DFT results

r²SCAN with HSE06 band edges run on Ca3TeO6 (P21/c), Sb on Te's site (remark: further charges may be stable) finished: ZPL of the conduction-band-to-defect transition (initial charge state 0) = 4.07 eV, reorganisation energy λ for electron capture by a centre of charge 0 = 1.20 eV, ⟨ħω⟩ (e⁻ capture, initial q = 0) = 54 meV, lower bound on the HR factor for electron capture at charge 0 = 22.4, classical electron capture barrier ΔE_b (initial charge 0) = 1.71 eV, emission maximum assuming radiative electron capture by a center of charge 0 = 2.87 eV